Simulation summary

DFT (r2SCAN) run on Ti2Ag5C (P-3m1) finished: cell volume (8 atoms) = 127.0 Å³, volume per atom = 15.88 Å³
r2SCAN+rVV10 run on CsInGe2I6 (R3) finished: volume of the conventional unit cell (hexagonal axes, Z = 3) = 1241 Å³